First-principles data

LaZnGa (P6₃/mmc); HISS; volume of the conventional unit cell: 141.6 Å³; number of formula units Z: 2; volume per atom: 23.60 Å³